crystal & symmetry & theory & result \\
\hline
ordered Rb₀.₅Li₀.₅NO₃ & P4̄2₁m & r2SCAN meta-GGA & unit cell volume (20 atoms) 398.8 Å³ \\
CsZn₄PAs₂ & P4/mmm & SevenNet-l3i5 (machine-learned potential) & unit-cell volume (8 atoms) 186.9 Å³ \\
VW₂Si₆ & C222 & PET-OMAD-S (machine-learned potential) & unit-cell volume 234.7 Å³; number of formula units Z 2 \\
LaAlO₃ & P3m1 & GGA-PBE & unit cell volume (Z = 1) 69.46 Å³ \\
ordered In₀.₅Ga₀.₅Se & P6̄m2 & r2SCAN+D3(BJ) & unit cell volume 215.2 Å³; number of atoms in the cell 8 \\
wurtzite AlN & P63mc & PET-OMAD-S (machine-learned potential) & cell volume (Z = 2) 41.86 Å³; volume per atom 10.47 Å³ \\
HfV₂InC & P4/mmm & r2SCAN+SOC & unit cell volume (Z = 1) 74.47 Å³ \\
Ni₃RhGa₃Ge & R3 & GGA-PBEsol & volume of the unit cell (hexagonal axes, 24 atoms) 304.6 Å³ \\
ScNbSi₂ & Pmn2₁ & GGA-PBE & cell volume V (8 atoms) 132.6 Å³ \\
Ga₂BiSbO₈ & Immm & GGA-PBEsol & volume of the conventional unit cell (Z = 2) 272.7 Å³ \\
NbV₂Al₃ & C2/m & GGA-PBEsol & unit cell volume 176.7 Å³; number of atoms in the cell 12 \\
Ag5Si & Amm2 & HSE06 hybrid DFT & unit cell volume 205.3 Å³; number of formula units Z 2 \\
ordered Ba₀.₅Sr₀.₅CuSi & P3̄m1 & GGA-PBEsol & conventional cell volume 138.0 Å³; number of atoms in the cell 6; volume per atom 23.01 Å³ \\
Al2SiO5 & Cmcm & r2SCAN meta-GGA & unit cell volume (32 atoms) 294.3 Å³ \\
CrRh₂ & P6₃/mmc & r2SCAN+rVV10 & unit-cell volume 77.60 Å³; number of formula units Z 2; volume per atom 12.93 Å³ \\
YSbO₂S & Pnma & HSE06+D3 & cell volume V 340.8 Å³; number of formula units Z 4 \\